First-principles data

We ran PBEsol on a (0001) slab of Rh$_7$Ni$_2$ (P-31m) (12.8 Å thin film) and found that its net spin moment is 0.3 μB per atom.

When Rb$_3$W$_2$Cl$_9$ (P6$_3$/mmc) is calculated with r2SCAN+U+rVV10, the rms vibrational amplitude of rubidium along a single axis at T = 0 K is 0.059 Å, the rms vibrational amplitude of tungsten along a single axis at T = 0 K is 0.037 Å and the rms vibrational amplitude of chlorine along a single axis at T = 0 K is 0.063 Å.

When C6Br4O6Ru2 (C2/m) is calculated with r2SCAN+D3(BJ), the volume is 19 Å3/atom.

We ran HSE06 on Ge on Ga's site next to Zn on Ga's site in beta-Ga2O3 (C2/m) and found that its (+1/+2) thermodynamic transition level above the valence band edge is 0.29 eV, its (+1/+2) thermodynamic transition level below the conduction band edge is 3.90 eV, its (0/+1) thermodynamic transition level above the valence band edge is 0.71 eV and its (0/+1) thermodynamic transition level below the conduction band edge is 3.48 eV.

When Ba$_6$Si$_2$I$_3$Br (C2/m) is calculated with r2SCAN+rVV10, the shortest Ba–Si distance is 3.04 Å, the shortest Ba–Br distance is 3.40 Å and the shortest Ba–I distance is 3.58 Å.

When BaCu(PO$_4$)F (P2$_1$2$_1$2$_1$) is calculated with r2SCAN+U, the bulk elastic modulus is 85 GPa.

We ran r2SCAN+rVV10 on Al$_2$CS (P-3m1) and found that its shear modulus is 37 GPa and its modulus of elasticity is 91 GPa.

We ran PET-OMAD-S (machine-learned potential) on InBPSb (Pmmm) and found that its formation energy from the elements is 0.9 eV per atom.

We ran r2SCAN on Y$_6$Ru$_5$Rh (Immm) and found that its theoretical band-gap energy is 0.0 eV.

We ran r2SCAN on LiPbNpO$_5$ (C2/c) and found that its mean Li Bader volume is 3.3 Å^3, its mean Pb Bader volume is 23.7 Å^3, its mean Np Bader volume is 13.2 Å^3 and its mean O Bader volume is 16.5 Å^3.

We ran r2SCAN on Ba6SrZr(BO3)6 (R-3) and found that its shear modulus is 34.6 GPa, its modulus of elasticity is 89.0 GPa, its ν is 0.29, its theoretical density is 4.81 g cm⁻³, its K is 68.1 GPa and its elastic anisotropy index Aᵁ is 0.22.

We ran r2SCAN on NdGa$_6$ (P4/nbm) and found that its d$_{NN}$(Ga–Ga) is 2.45 Å and its shortest Nd–Ga distance is 3.16 Å.